Simulation summary

Within hybrid DFT (HSE06), a vacancy of Si next to interstitial Li in α-quartz SiO2 (space group P3221) (remark: the host may rearrange around v_Si–Li_i(0)) is found to have a binding energy (positive if they attract) (v_Si(-1) + Li_i(+1) → v_Si–Li_i(0)) of 2.38 eV. Interstitial F next to interstitial O in 4H-SiC (space group P63mc) was studied in DFT (r2SCAN), where its binding energy (positive if they attract) (F_i(+1) + O_i(0) → F_i–O_i(+1)) equals 1.55 eV and its binding energy (positive if they attract) (F_i(-1) + O_i(0) → F_i–O_i(-1)) equals 1.26 eV. Niobium on the zirconium site complexed with calcium on the zirconium site in baddeleyite (zirconia) was studied in DFT (r2SCAN) (remark: the host may rearrange around Ca_Zr–Nb_Zr(+1); the host may rearrange around Ca_Zr(0)), where its binding energy (positive if they attract) (Ca_Zr(0) + Nb_Zr(+1) → Ca_Zr–Nb_Zr(+1)) equals 0.19 eV. A substitutional gallium atom complexed with a substitutional boron atom in Si (silicon) was studied in hybrid DFT (HSE06), where its binding energy (positive if they attract) (B_Si(-1) + Ga_Si(-1) + 2 h⁺ → B_Si–Ga_Si(0)) equals 0.20 eV, its binding energy (positive if they attract) (B_Si(-1) + Ga_Si(-1) + h⁺ → B_Si–Ga_Si(-1)) equals -0.02 eV and its binding energy (positive if they attract) (B_Si(-1) + Ga_Si(-1) → B_Si–Ga_Si(-2)) equals -0.42 eV. Fluorine in an interstitial position complexed with a substitutional indium atom in Ge (germanium) was studied in hybrid DFT (HSE06), where its binding energy (positive if they attract) (Fermi level at the valence band's top) equals 0.61 eV, its binding energy (positive if they attract) (Fermi level at mid-gap) equals 0.11 eV, its binding energy (positive if they attract) (Fermi level at the conduction band's bottom) equals -0.27 eV and its binding energy (positive if they attract) (between neutral defects) equals 0.85 eV. Within DFT (r2SCAN), Si on Hf's site next to Sr on Hf's site in monoclinic HfO2 (space group P21/c) (remark: the host may rearrange around Si_Hf–Sr_Hf(0); the host may rearrange around Sr_Hf(0)) is found to have a binding energy (positive if they attract) (Si_Hf(0) + Sr_Hf(0) → Si_Hf–Sr_Hf(0)) of 1.83 eV. Within PBE0, N on O's site next to a vacancy of Al in theta-Al2O3 (space group C2/m) (remark: N_O–v_Al can rearrange into a lower defect; the host may rearrange around v_Al(+1)) is found to have a binding energy (positive if they attract) (N_O(+2) + v_Al(+1) → N_O–v_Al(+3)) of 6.37 eV. Interstitial H next to interstitial H in wurtzite AlN (space group P63mc) was studied in hybrid DFT (HSE06), where its binding energy (positive if they attract) (H_i(+1) + H_i(+1) → H_i–H_i(+2)) equals -0.28 eV, its binding energy (positive if they attract) (H_i(-1) + H_i(+1) → H_i–H_i(0)) equals 1.60 eV and its binding energy (positive if they attract) (H_i(-1) + H_i(-1) → H_i–H_i(-2)) equals -0.36 eV. Sulfur on the nitrogen site complexed with manganese on the gallium site in GaN (gallium nitride) was studied in hybrid DFT (HSE06), where its binding energy (positive if they attract) (Mn_Ga(+1) + S_N(+1) → Mn_Ga–S_N(+2)) equals -0.25 eV, its binding energy (positive if they attract) (Mn_Ga(0) + S_N(+1) → Mn_Ga–S_N(+1)) equals 0.31 eV and its binding energy (positive if they attract) (Mn_Ga(-1) + S_N(+1) → Mn_Ga–S_N(0)) equals 0.71 eV. Be on Ga's site next to a vacancy of Ga in beta-Ga2O3 (space group C2/m) was studied in PBE0 (remark: Be_Ga–v_Ga can rearrange into a lower defect; the host may rearrange around v_Ga(-2); v_Ga can rearrange into a lower defect), where its binding energy (positive if they attract) (Be_Ga(-1) + v_Ga(-2) → Be_Ga–v_Ga(-3)) equals -0.44 eV. Within hybrid DFT (HSE06), a tin vacancy complexed with tantalum on the tin site in rutile tin dioxide (remark: Ta_Sn–v_Sn can rearrange into a lower defect; v_Sn(-4) may not be converged; v_Sn can rearrange into a lower defect) is found to have a binding energy (positive if they attract) (Ta_Sn(+1) + v_Sn(-4) → Ta_Sn–v_Sn(-3)) of 3.01 eV. Within DFT (r2SCAN), a zinc vacancy complexed with sulfur on the oxygen site in ZnO (zinc oxide) (remark: S_O–v_Zn can rearrange into a lower defect) is found to have a binding energy (positive if they attract) (S_O(0) + v_Zn(+1) → S_O–v_Zn(+1)) of 1.70 eV, a binding energy (positive if they attract) (S_O(0) + v_Zn(0) → S_O–v_Zn(0)) of 1.26 eV and a binding energy (positive if they attract) (S_O(0) + v_Zn(-2) → S_O–v_Zn(-2)) of 0.68 eV.